Simulation summary

| Crystal | Space group | Theory | Result |
|---|---|---|---|
| tetragonal Sr₂PtIn₃Ga₄ intermetallic | P4̄m2, tetragonal | HISS | unit cell volume 232.7 Å³; number of formula units Z 1; volume per atom 23.27 Å³ |
| ZrFe5P3 | Pnma | r2SCAN | unit-cell volume 437.4 Å³; number of atoms in the cell 36 |
| monoclinic manganese rhodium gallium silicide (Mn₁₆Rh₁₅GaSi₁₆) | Cm, monoclinic | PBEsol | cell volume 1262 Å³; number of atoms in the cell 96 |
| cubic barium palladium silicide (BaPdSi) | P2₁3, cubic | r2SCAN | volume of the unit cell (Z = 4) 301.2 Å³ |
| Ge5As2Te8 | P-3m1 | r²SCAN+rVV10 | conventional cell volume 402.6 Å³; number of formula units Z 1 |
| monoclinic AlICl₆ | P2₁, monoclinic | r²SCAN+D4 | unit cell volume (Z = 2) 466.7 Å³ |
| 1T-titanium diselenide | P3̄m1, trigonal | LDA | volume of the conventional unit cell (Z = 1) 61.03 Å³ |
| cubic barium antimonide (BaSb₂) | Pa3̄, cubic | PBE+D3(BJ) | cell volume (12 atoms) 532.6 Å³ |
| MgWRh2 | I4/mmm | r2SCAN | cell volume V 117.6 Å³; number of formula units Z 2 |
| orthorhombic SnHgSeTe | Pmm2, orthorhombic | PBEsol | unit cell volume (Z = 1) 109.7 Å³ |
| trigonal HfTaZr₂Fe₈ intermetallic | P3m1, trigonal | PET-OMat-S (machine-learned potential) | unit cell volume 167.9 Å³; number of atoms in the cell 12; volume per atom 13.99 Å³ |
| orthorhombic Ti₂NiPt intermetallic | Pmmn, orthorhombic | r2SCAN | unit cell volume 119.4 Å³; number of atoms in the cell 8 |
| L10 NiCu | - | PW91 | unit cell volume (2 atoms) 22.57 Å³ |
| smithsonite (zinc carbonate) | - | PBE | unit cell volume (hexagonal axes) 294.4 Å³; number of atoms in the cell 30 |
| triclinic ScInGeSiO₇ | P1, triclinic | SevenNet-0+D3(BJ) (machine-learned potential) | unit-cell volume 136.7 Å³; number of atoms in the cell 11 |
| tetragonal Zr₂Ag intermetallic | I4/mmm, tetragonal | HSE06 | volume of the conventional unit cell (6 atoms) 128.5 Å³ |
| hexagonal Co₆ZnGaSn₄ intermetallic | P6/mmm, hexagonal | PBEsol | volume of the conventional unit cell (12 atoms) 188.8 Å³ |
| hexagonal niobium tungsten selenide (NbWSe₄) | P6̄m2, hexagonal | vdW-DF-cx | volume of the conventional unit cell 125.0 Å³; number of atoms in the cell 6; volume per atom 20.84 Å³ |
| monoclinic Pt₄GeSi₃ | Pm, monoclinic | SevenNet-0 (machine-learned potential) | volume of the unit cell 127.6 Å³; number of formula units Z 1 |
| tetragonal Cs₂AsF₅ | I4mm, tetragonal | rSCAN | cell volume 359.3 Å³; number of atoms in the cell 16; volume per atom 22.45 Å³ |
| rock-salt scandium nitride | - | MS2 | conventional cell volume (Z = 4) 90.84 Å³ |
| hexagonal Sc₅Pb₃ intermetallic | P6₃/mcm, hexagonal | RPBE | unit-cell volume 405.9 Å³; number of formula units Z 2; volume per atom 25.37 Å³ |
| monoclinic scandium indium gallium nitride (Sc₂InGa₂N₅) | C2/m, monoclinic | PET-OMat-S (machine-learned potential) | conventional cell volume 224.5 Å³; number of atoms in the cell 20 |
| monoclinic calcium cadmium oxide (Ca₂CdO₃) | C2/m, monoclinic | r2SCAN | unit-cell volume (Z = 4) 326.4 Å³; volume per atom 13.60 Å³ |
| rhombohedral scandium hafnium nitride (Sc₂Hf₉N₁₂) | R3̄m, rhombohedral | r2SCAN | unit cell volume (hexagonal axes, Z = 3) 810.8 Å³ |
| MnVO4 | C2/m | r²SCAN+U | cell volume 285.6 Å³; number of atoms in the cell 24 |
| orthorhombic Ni₄GeSi | Pmc2₁, orthorhombic | PET-OMat-S (machine-learned potential) | unit-cell volume 137.2 Å³; number of formula units Z 2 |
| cubic sodium indium scandium fluoride (Na₂InScF₆) | Fm3̄m, cubic | PET-MAD-S 1.6 (machine-learned potential) | unit cell volume (Z = 4) 721.8 Å³ |
| Ag2Bi2SeTe3 | C2/m | HISS | cell volume V 461.8 Å³; number of formula units Z 2; volume per atom 28.86 Å³ |
| La2Au3Ge | Fmmm | r2SCAN | conventional cell volume 1158 Å³; number of atoms in the cell 48 |
| Nb2Co7Pt11 | P4/mmm | r2SCAN | volume of the unit cell (Z = 1) 283.0 Å³ |
| Ba5Au3 | P63/mcm | r2SCAN | unit cell volume 612.5 Å³; number of formula units Z 2; volume per atom 38.28 Å³ |